TaFeSi [Pnma] by DFT-r2SCAN => mass per unit volume 10.75 g/cm3, formation energy with respect to competing phases -63 meV per atom, atomization energy per atom 6.29 eV per atom, density of states at the Fermi level 0.57 per eV per atom
LuMg2O2(BO3) [Pbam] by r2SCAN+rVV10 => mass per unit volume 5.48 g/cm3, formation energy with respect to competing phases 66 meV per atom, atomization energy per atom 6.34 eV per atom
Sc3Co2Cu [P4/mmm] by DFT-r2SCAN => mass per unit volume 5.44 g/cm3
amorphous aluminum silicon oxynitride (Si/(Al+Si) = 0.5, N/(N+O) = 0.47) by r2SCAN+rVV10 (remark: a learned potential made the glass) => mass density ρ_m 3.008 g/cm3, modulus of elasticity in tension 185.293 GPa, average coordination number of the cations 4.183, average bond distance 1.779 Å, formation energy -2.131 eV per atom
FeHf2F11 [Ibam] by r2SCAN+U => mass per unit volume 5.52 g/cm3
Sr6AlInO2 [Fm-3m], under biaxial strain of -0.75% in the (001) plane by DFT-r2SCAN => mass per unit volume 4.175 g/cm3, average nearest-neighbor distance 2.798 Å, minimum first-shell distance around O 2.575 Å, maximum distance from O to its first-shell neighbors 2.622 Å, lattice strain perpendicular to the (001) planes 1.041 %
ZnCrO(PO4) [C2/c] by r2SCAN+U => mass per unit volume 4.22 g/cm3
Sc4SbS4 [I4/m] by DFT-r2SCAN => mass per unit volume 3.723 g/cm3, average nearest-neighbor distance 2.622 Å, unit-cell parameter a 8.590 Å, unit cell dimension c 5.195 Å, ⟨d_NN⟩ (Sb site, 4-fold coordination) 2.802 Å
Mg2CdZnS3Te [Pm] by DFT-PBEsol => mass per unit volume 3.827 g/cm3, average nearest-neighbor distance 2.430 Å, unit-cell parameter a 6.647 Å, b lattice parameter 4.144 Å, unit cell dimension c 7.092 Å, β (conventional cell) 90.58 degrees
Ta10VMo [I4/mmm] by DFT-r2SCAN => mass per unit volume 15.51 g/cm3, average nearest-neighbor distance 2.808 Å, unit-cell parameter a 4.610 Å, unit cell dimension c 19.71 Å, average distance between V and its 8 nearest neighbours 2.772 Å, average distance between Mo and its 8 nearest neighbours 2.772 Å
half-Heusler HfOsTe by r2SCAN+rVV10 => mass per unit volume 13.32 g/cm3, formation energy with respect to competing phases 290 meV per atom, atomization energy per atom 6.39 eV per atom, density of states at the Fermi level 0.01 per eV per atom
CaAu5Zn [I-4m2] by DFT-PBEsol => mass per unit volume 14.03 g/cm3, average nearest-neighbor distance 2.761 Å, unit-cell parameter a 7.014 Å, unit cell dimension c 5.244 Å, ⟨d_NN⟩ (Ca site, 12-fold coordination) 3.182 Å